[DFT (r2SCAN)] Ta₂Zn₄O₉ (space group P3̄c1): bulk/shear modulus ratio = 3.11, speed of longitudinal sound waves = 5.72 km/s, transverse elastic wave velocity v_t = 2.71 km/s, Debye velocity = 3.05 km/s, θ_D = 409 K, minimum phonon thermal conductivity = 1.3 W/m·K
[r2SCAN+rVV10] Li3Al3H4 (space group R-3m), no spin: formation enthalpy = -0.2 eV/atom
[DFT-PBEsol] Al₃Ni₂Co₃Ti₂ (space group P4mm) (remark: doubtful: the run may have ended in a false, metastable or unconverged electronic or spin state): average DOS within approximately ±0.2 eV of the Fermi level = 0.797 states/eV per atom, maximum site-projected spin moment = 0.000 Bohr magnetons
[DFT (r2SCAN)] Ir₇Rh (111) surface (space group Fm3̄m): γ_surf = 2.5 J/m2
[DFT (r2SCAN)] GaInSc₄O (space group Cmcm): formation enthalpy = -1.3 eV/atom
[DFT (r2SCAN)] Al₂Pt₆Ni (space group Fmmm): B_0 = 233 GPa
[r2SCAN+rVV10] KNaRuBr6 (space group P312): density-of-states mass of conduction electrons = 7.9 m_e, electron effective density of states (Nc) at 300 K = 5.5e+20 per cm³, spacing of the two lowest conduction bands in the spin channel of the CBM = 0.00 eV, hole effective mass = 5.1 m_e, hole DOS effective mass = 3.8 m_e, effective density of states in the valence band at 300 K = 1.9e+20 per cm³
[r2SCAN+U] VCrLi₂O₄ (space group P2/m): Cr local moment = 2.41 Bohr magnetons, V local moment = -1.49 Bohr magnetons
[hybrid DFT (HSE06)] In₂La₂TeSe₃ (space group Pm): theoretical E_gap = 0.2 eV
[r2SCAN with HSE06 band edges] frankdicksonite (BaF₂), Sc_Ba center, in the growth that favours it most (remark: further charges may be stable): E_f(q = +1, E_F = E_VBM) = -5.83 eV, E_f(q = 0, E_F = E_VBM) = 1.90 eV, E_f(q = -1, E_F = E_VBM) = 9.85 eV
[DFT (LDA)] NbMoAl6 (space group P4/mmm) (remark: doubtful: it includes the strain energy of another functional's geometry): formation enthalpy = -0.4 eV/atom
[DFT (r2SCAN)] AgTl₃F₆ (space group C2/m): hull distance = 0.0 meV per atom, E_coh per atom = 3.28 eV/atom, volumetric mass density = 7.78 g/cm³, DFT+SOC formation energy = -1.788 eV/atom
[DFT (r2SCAN)] PdEu₂H₄ (space group Pnma): theoretical minimum direct band gap = 0.57 eV
[DFT (r2SCAN)] MnNb₄Si (space group P4/mcc): maximum spin moment within an atomic sphere = 2.41 Bohr magnetons
[DFT (r2SCAN)] LiLaGe2 (space group Pnma): g(E_F) = 0.24 per eV per atom
[DFT (r2SCAN)] TiBi₂O₅ (310) surface (space group Cmc2₁): γ_surf = 0.6 J/m2